Calculated properties

the study of a defect (r2SCAN+rVV10, along one configuration coordinate) run on C6Cl6 (P21/c), B on C's site finished: room-temperature width of the acceptor's emission band = 0.32 eV, defect's Huang-Rhys factor = 1.3